formula	space group	theory	remark	result
Bi1 La1 O2 S1	P3m1	r²SCAN	signs depend on the cell's orientation	piezoelectric strain coefficient (d15) -33.1 pC/N; piezoelectric strain coefficient (d22) 7.9 pC/N; piezoelectric strain coefficient (d31) -3.4 pC/N; piezoelectric strain coefficient (d33) 2.7 pC/N
Ba3 S4 Se3 V2	P6₃	r2SCAN+rVV10 and PBEsol+U	signs depend on the cell's orientation	piezoelectric strain coefficient (d14) -0.5 pC/N; piezoelectric strain coefficient (d15) -6.0 pC/N; piezoelectric strain coefficient (d31) -7.8 pC/N; piezoelectric strain coefficient (d33) 11.7 pC/N
Sr3YCr2O8	P1	r2SCAN+U and HSE06	signs depend on the cell's orientation	piezoelectric strain coefficient (d31) 0.4 pC/N; piezoelectric strain coefficient (d32) -0.2 pC/N; piezoelectric strain coefficient (d33) -0.1 pC/N; piezoelectric strain coefficient (d34) -0.4 pC/N; piezoelectric strain coefficient (d35) -0.3 pC/N; piezoelectric strain coefficient (d36) 0.9 pC/N
MgZn3O4	Cm	r²SCAN	signs depend on the cell's orientation	piezoelectric strain coefficient (d31) -8.4 pC/N; piezoelectric strain coefficient (d32) 2.8 pC/N; piezoelectric strain coefficient (d33) 5.2 pC/N; piezoelectric strain coefficient (d35) -2.5 pC/N